Crystal; Symmetry; Theory; Result
monoclinic Cd4 S1 Se1 Te2; Pm; r²SCAN+rVV10; "conventional cell volume 197.8 Å³; number of atoms in the cell 8"
tetragonal As2 Y1 Zn1; P4/nmm; r2SCAN; conventional cell volume (Z = 2) 160.5 Å³
trigonal Au3 Rh2 Zn4; P-3m1; r2SCAN; conventional cell volume (Z = 1) 132.7 Å³
AgAlO2; Pna21; r2SCAN; conventional cell volume (16 atoms) 203.7 Å³